DFT results

r2SCAN gives Sr2NiGe3 in Fmmm, orthorhombic a shear modulus of elasticity of 42 GPa and an elastic modulus of 102 GPa.

r²SCAN shifted to the HSE06 gap gives Rb3Na(SeO3)2 in P-3m1, trigonal an ordinary-ray index of refraction at a wavelength of 589 nm of 1.71 and a refractive index for 589 nm light polarised parallel to the c-axis of 1.61.

LDA predicts that AlB2-type ScB2 in P6/mmm (+1.6% biaxial strain in the (0001) plane, other dimensions held) has a lowest q = 0 optical phonon frequency ν_opt (minus sign if imaginary) of 416.5 cm⁻¹.

PBEsol gives Pd2Cd5Cu in Cmmm an atomic volume of 17.0 Å³/atom.

r2SCAN predicts that a random mixed crystal of V5S2Se2 in I4/m, tetragonal (remark: The cell didn't keep the structure that is given, since the atoms of one kind of site moved 0.16 Å together, so its values are those of a distorted form) has a mean V–S bond distance in the given structure of 2.51 Å and a mean V–Se bond distance in the given structure of 2.61 Å.

HSE06 + spin-orbit coupling predicts that Ag6SiO4(SeO4) in I41/amd, tetragonal has an intrinsic carrier concentration n_i at T = 600 K of 2.4e+16 per cm³ and an intrinsic carrier concentration n_i at T = 900 K of 6.5e+17 per cm³.

r²SCAN+rVV10 gives Ti2AlN (0001) (P63/mmc) deposited on LaOS (111) (Cmce) a shortest interatomic distance across the interface of 2.38 Å and a potential step due to the interface dipole of 1.33 eV.

r²SCAN + spin-orbit coupling predicts that NbRhGe in F-43m, cubic (remark: The undoped crystal's own electrons and holes change the coefficient by 10 μV/K or more up to 10¹⁹ per cm³ at 900 K, and the second set's often at heavier doping and lower temperature too. Those values hang on the gap, and on giving electrons and holes the same relaxation time. HSE06 gives these bands a gap of 1.33 eV) has an electrical conductivity per relaxation time σ/τ of the undoped material at 600 K of 0.0025 ×10¹⁸ per Ω m s and an electrical conductivity per relaxation time σ/τ of the undoped material at 900 K of 0.089 ×10¹⁸ per Ω m s.